Calculated properties

lead zirconium oxide (Amm2, orthorhombic) by vdW-DF-cx → unit-cell volume (10 atoms) 145.7 Å³
MoTiSi4 (F222, orthorhombic) by PBEsol → unit-cell volume 324.1 Å³, number of formula units Z 4